Calculated properties

| Compound | Space group | Case | Method | Volume [Å³/atom] |
|---|---|---|---|---|
| AlAsS4 | I-4, no. 82 | - | PET-OMat-S (machine-learned potential) | 25.5 |
| AlYSe3 | Pnma, no. 62 | - | r²SCAN | 23.9 |
| BeHg3S4 | I-42m | - | r²SCAN | 22.4 |
| (NbxBi1−x)2O5 (x = 0.875) | C2/c, no. 15 | disordered solid solution | r²SCAN | 12.2 |
| AgTe2 | P63/mmc | - | r²SCAN+rVV10 | 30.6 |
| ZrS2 | R-3m | - | r²SCAN+D3(BJ) | 23.2 |
| Ba2Pt6SnAs | C2/m | - | r²SCAN | 23.0 |
| Cd4ZnS2Se3 | R3m, no. 160 | (0001) in-plane biaxial strain of -2% | GGA-PBEsol | 25.0 |
| D022 Al3Nb | - | (110) in-plane biaxial strain of +2% | PET-OMAD-S (machine-learned potential) | 16.2 |
| CrZr6Sb2 | P-62m, no. 189 | -1.5% [1-100] uniaxial strain | HISS | 21.2 |
| Cu3Au3Nb2Se8 | R3m | - | r²SCANh | 25.3 |
| La2Lu2Te2SeS | P2/m | - | r²SCAN | 27.5 |